{"formula": "NiP2Se6", "sg": "C2", "xc": "r²SCAN + SOC", "remark": "The undoped crystal's own electrons and holes change the coefficient by 10 μV/K or more up to 10¹⁸ per cm³ at 300 K, up to 10²⁰ at 600 K and up to 10²¹ at 900 K, and the second set's often at heavier doping and lower temperature too. Those values, of which some even have their sign reversed, hang on the gap, and on giving electrons and holes the same relaxation time. r2SCAN usually makes a gap too narrow. HSE06 gives these bands a gap of 0.56 eV", "thermopower S (undoped, T = 300 K) [μV/K]": 111, "thermopower S (undoped, T = 600 K) [μV/K]": 2, "thermopower S (undoped, T = 900 K) [μV/K]": -31}
{"formula": "BiInO4", "sg": "#13", "xc": "r²SCAN + SOC", "remark": "The undoped crystal's own electrons and holes change the coefficient by 10 μV/K or more up to 10¹⁹ per cm³ at 300 K, up to 10²⁰ at 600 K and up to 10²¹ at 900 K, and the second set's often at heavier doping and lower temperature too. Those values, of which some even have their sign reversed, hang on the gap, and on giving electrons and holes the same relaxation time. r2SCAN usually makes a gap too narrow. HSE06 gives these bands a gap of 1.16 eV", "zero-doping Seebeck coefficient at 300 K in the third most conductive principal direction [μV/K]": -359, "zero-doping Seebeck coefficient at 600 K in the third most conductive principal direction [μV/K]": -156, "zero-doping Seebeck coefficient at 900 K in the third most conductive principal direction [μV/K]": -111}
{"formula": "Zr3TiS8", "sg": "R-3m", "xc": "HSE06 + SOC", "thermopower S (undoped, T = 900 K) [μV/K]": -2}
{"formula": "AgHg2GaS4", "sg": "#121", "xc": "r²SCAN + SOC", "remark": "The undoped crystal's own electrons and holes change the coefficient by 10 μV/K or more up to 10¹⁸ per cm³ at 600 K and up to 10¹⁹ at 900 K, and the second set's often at heavier doping and lower temperature too. Those values, of which some even have their sign reversed, hang on the gap, and on giving electrons and holes the same relaxation time. r2SCAN usually makes a gap too narrow. HSE06 gives these bands a gap of 1.20 eV", "thermopower S (undoped, T = 300 K) [μV/K]": -680, "thermopower S (undoped, T = 600 K) [μV/K]": -332, "thermopower S (undoped, T = 900 K) [μV/K]": -219}